DFT results

Q: What does r2SCAN+rVV10 give for the fcc Pt(111)/hexagonal YB2(10-11) interface?
A: The work of separation is 4.05 J m⁻², the shortest nearest-neighbour distance across the interface is 2.19 Å and the contact potential difference is 2.56 eV.

Q: What does r2SCAN+rVV10 give for the orthorhombic SrSnO3(001)/orthorhombic BiInO3(100) interface?
A: The work of separation is 2.57 J m⁻², the shortest nearest-neighbour distance across the interface is 2.05 Å and the interface dipole Δ is -0.343 eV.

Q: What does r2SCAN+rVV10 give for the zircon-type HfSiO4(101)/tetragonal HfO2(100) interface?
A: The work of separation is 2.47 J m⁻², the shortest nearest-neighbour distance across the interface is 2.03 Å and the interface dipole Δ is 0.36 eV.

Q: What does r2SCAN+rVV10 give for the tetragonal Y2BiO2(103)/rutile IrO2(110) interface?
A: The work of separation is 2.35 J m⁻², the shortest nearest-neighbour distance across the interface is 2.04 Å and the contact potential difference is -2.15 eV.